MnFe3PTe2Cl2 (Pc) by r²SCAN (remark: the magnetic order is undecided) => net magnetic moment 0.00 μB per formula unit